DFT results

YSAG (Y3Sc2Al3O12) | r²SCAN | bulk modulus B0: 171 GPa
rhombohedral Ga1 Mn2 S8 Ti3 (R-3m, No. 166) | r²SCAN (remark: not the ground state; doubtful) | bulk modulus B0: 82 GPa
monoclinic Ho3 O3 Sb1 (C2/m, No. 12) | r²SCAN | bulk modulus B0: 113 GPa
orthorhombic Ni6 V1 W1 (Pmm2, No. 25) | r²SCAN | bulk modulus B0: 254 GPa
trigonal Cd1 Hg1 S4 Zn2 (P3m1, No. 156) | PET-OMAD-S+D3(BJ) (machine-learned potential) | bulk modulus B0: 70 GPa
orthorhombic Gd2 O12 W3 (Pbcn, No. 60) | r²SCAN | bulk modulus B0: 34 GPa
monoclinic Ag1 Sb1 Te1 (C2/m, No. 12) | r²SCAN+rVV10 | bulk modulus B0: 52 GPa
Nb5Se2S2 (C2/m) | r²SCAN | bulk modulus B0: 130 GPa
cubic As1 Au1 Ba1 Ca1 (F-43m, No. 216) | SevenNet-l3i5 (machine-learned potential) | bulk modulus B0: 42 GPa
hexagonal B6 Ta1 V2 (P6/mmm, No. 191) | r²SCAN | bulk modulus B0: 300 GPa
rhombohedral Bi1 Ca1 Cl1 Mg1 (R-3m, No. 166) | PET-MAD-S 1.6+D3(BJ) (machine-learned potential) | bulk modulus B0: 41 GPa
orthorhombic Cd1 I4 Na2 (Cmmm, No. 65) | PBEsol+D3(BJ) | bulk modulus B0: 16 GPa
rhombohedral Pt1 Ru1 (R-3m, No. 166) | r²SCAN | bulk modulus B0: 292 GPa
orthorhombic Fe4 Ge1 P3 Sr2 (Amm2, No. 38) | PET-OMat-S (machine-learned potential) | bulk modulus B0: 73 GPa
tetragonal Ag1 Al1 La1 Si2 (I4mm, No. 107) | PET-OMat-S (machine-learned potential) | bulk modulus B0: 81 GPa
CoS2 (Pa-3) | PBE+U | bulk modulus B0: 89 GPa; vs measured: bulk modulus 118.3 GPa (cattierite, single crystal, linear P-V fit to 3.6 GPa, static compression)
tetragonal Ge1 Ru1 Sr1 (P4/nmm, No. 129) | r²SCAN+rVV10 | bulk modulus B0: 53 GPa
tetragonal Te1 Ti1 (I4_1md, No. 109) | r²SCAN | bulk modulus B0: 96 GPa
monoclinic Hg1 Mo1 O4 (C2/c, No. 15) | r²SCAN | bulk modulus B0: 72 GPa
Au5NiAs (P4/mmm) | MACE-MPA-0 (machine-learned potential) | bulk modulus B0: 99 GPa
triclinic Rh1 S10 Ti5 (P-1, No. 2) | r²SCAN | bulk modulus B0: 71 GPa
LaMgPd2Zn2 (P-3m1) | r²SCAN | bulk modulus B0: 86 GPa
monoclinic S4 Si1 Sr2 (P2_1/m, No. 11) | r²SCAN | bulk modulus B0: 38 GPa
cubic As1 Nb1 Tc2 (Fm-3m, No. 225) | r²SCAN | bulk modulus B0: 243 GPa